First-principles data

ordered BaZr0.5Ti0.5O3 (#225) | r²SCANh | theoretical minimum direct band gap 3.67 eV | D_calc 6.21 g/cm3 | energy relative to competing phases 0 meV per atom